r²SCAN+rVV10 with HSE06 band edges predicts that R3m GeTe(11-20) on P-3m1 BaMg2P2(10-11) has a CBM of GeTe relative to BaMg2P2 of -0.47 eV.